Calculated properties

DFT (r2SCAN) predicts that SrLaAlTiO6 in F-43m (remark: the crystal is unstable) has an energy released on reaction with ice of 0.18 eV per molecule.